Task: estimate the r²SCANh result for MgWN₂ in P6₃/mmc.
Answer: conventional cell volume (Z = 2) 77.02 Å³